PbBPO5 (P3_121) by HSE06 → magnetic moment 0.00 μB per formula unit
Ti4Au3Sn2 (C2/m) by r2SCAN → net moment 0.00 μB/formula unit
MnInAl (Pmmm) by PBEsol → total spin moment 0.00 μB/formula unit
MgV3O9 (C2/c) by r2SCAN → total spin moment 1.00 μB per formula unit
Li2TaNbO6 (R3) by r2SCAN → magnetic moment per formula unit 0.00 μB
VTe2 (P-3m1) by rVV10 (remark: other calculations of this phase find no net moment) → total spin moment per formula unit 1.18 μB
Lu2Mn3Si6 (Cmmm) by PBE (remark: another spin order may be lower) → total magnetic moment 5.19 μB per formula unit
K4HfMn2As4 (I-42m) by r²SCAN+rVV10 → total spin moment 0.00 μB/formula unit
CuAuAl2Te4 (I-42m) by r2SCAN → net moment 0.00 μB/formula unit
Li2PtN (P-3m1) by r2SCAN → net magnetic moment 0.00 μB/formula unit
WCo4Al3 (I4/mmm) by r²SCAN+rVV10 (remark: another spin order may be lower) → net magnetic moment 3.06 μB per formula unit
Y4GaSn (C2/c) by r2SCAN → net moment 1.87 μB/formula unit
Mo2Tc2C3 (C2/m) by r2SCAN → magnetic moment 0.00 μB/formula unit
SrCoRhSi2 (P4/nmm) by r2SCAN → net magnetic moment 0.41 μB per formula unit
CoPdP (P-62m) by PBE → total spin moment per formula unit 0.00 μB
Ba2ZrFeO6 (Fm-3m) by r²SCAN+SOC (remark: other calculations of this phase find no net moment) → net magnetic moment 4.00 μB per formula unit
Hf6MnAsP (P-6) by r2SCAN (remark: another spin order may be lower) → total magnetic moment per formula unit 1.96 μB
LaBiO4 (C2/c) by r2SCAN → net magnetic moment 0.00 μB/formula unit
Mn2SiO4 (I-42m) by r²SCAN+U → magnetic moment per formula unit 0.00 μB
InV3O8 (P1) by r²SCAN+U → net moment 2.00 μB/formula unit
Cr4SnGeC2 (P-6m2) by r2SCAN → net magnetic moment 0.00 μB per formula unit
Mn2NiNb2O8 (C2/c) by PBE+U → total magnetic moment per formula unit 0.00 μB
LiMgP (P-43m) by r2SCAN → total magnetic moment per formula unit 0.00 μB
Cu8Bi (I4/mmm) by r2SCAN → magnetic moment 0.00 μB/formula unit
Sb3AsTe6 (P2_1/m) by r²SCANh → total magnetic moment 0.00 μB per formula unit
CdZnSe2 (Pna2_1) by r²SCAN+rVV10 → total magnetic moment per formula unit 0.00 μB
YMnGa (P4/nmm) by PBEsol (remark: other calculations of this phase find no net moment) → magnetic moment 2.34 μB per formula unit
ThRuH2 (P-6m2) by r2SCAN → net magnetic moment per f.u. 0.00 μ_B
Tl2SiSe3 (P-1) by r2SCAN → magnetic moment 0.00 μB/formula unit
Sr2MnSbO6 (Fm-3m) by r2SCAN → net moment 4.0 μB/formula unit
Cr2Se2ClI (Pmm2) by LDA → magnetic moment per formula unit 6.0 μB
Zr2FeAl3 (R-3m) by LDA+SOC → net moment per formula unit 1.17 μB